Formula; Space group; Case; Method; Remark; Result
BaCa2MgSi2O8; P-3, no. 147; -; r2SCAN, Reuss's bound at 300 K; -; B_R (300 K, r2SCAN) 108.5 GPa
calcium silver arsenide CaAgAs; P6_3/mmc, no. 194; -; r²SCAN; -; heat of formation -0.86 eV/atom
(NH4)6Sb4(SO4)3F12; P3; -; revPBE; it relaxed far from the starting structure; atomic volume 14.2 Å^3/atom
CB4Cl6O; R3m, no. 160; +4.5% shear strain between [11-20] and [0001]; r2SCAN+D3(BJ); doubtful: the result may have an error that comes from the set-up or the analysis; hole effective mass (harmonic mean over directions) 3.864 m0
magnesium scandium vanadium oxide MgScVO4; C2/m, no. 12; -; r2SCAN+U; -; atomic volume 11.3 Å^3/atom
cesium scandium chromium chloride CsScCrCl6; C2, no. 5; -; r2SCAN + SOC; -; "magnetocrystalline anisotropy constant 0.20 MJ/m³; anisotropy energy E_ani 0.35 meV per magnetic atom; spin magnetisation 0.17 T"
intermetallic LiHfRhSn; F-43m, no. 216; -; r²SCAN; -; atomic volume 16.4 Å^3/atom
cobalt ruthenium silicide CoRuSi3; P-4c2, no. 116; -; r²SCAN; -; computed band-gap energy 0.00 eV